Calculated properties

Q: What does Boltzmann equation in PET-OMat, on a structure that the potential relaxed and DFT didn't give for CoKO2 (space group P4/nmm) (temperature: 300)?
A: The isotropic average of the lattice thermal conductivity κl at room temperature from MLP-based BTE calculations is 6.51 W m-1 K-1, the highest principal lattice thermal conductivity at room temperature from the Peierls–Boltzmann equation with a machine-learned force field is 7.86 W m-1 K-1, the Boltzmann-transport lattice thermal conductivity κl along the poorest-conducting direction at room temperature from a machine-learned force field is 3.81 W m-1 K-1, the lattice thermal conductivity anisotropy ratio κ_max/κ_min at room temperature (BTE, machine-learned potential) is 2.06, the κL,avg (300 K, isotopically pure, BTE, MLIP) is 6.54 W m-1 K-1 and the mean frequency-normalised phonon linewidth at room temperature from MLIP-based Boltzmann transport is 2.60 %.

Task: estimate the HSE06 result for Al on Ge's site in Ca2GeO4 (space group Pnma) (remark: further charges may be stable).
Answer: zero-phonon transition energy for electron capture by the q = 0 defect 4.12 eV, reorganization energy for electron capture by the q = 0 defect 1.54 eV, mean phonon energy Eph for capture of an electron by the 0 charge state 58 meV, S (Huang–Rhys, lower bound) for e⁻ capture at q = 0 26.5, classical barrier for electron capture by multiphonon emission at a center of charge 0 1.09 eV and vertical emission energy for radiative electron capture by the 0 state 2.59 eV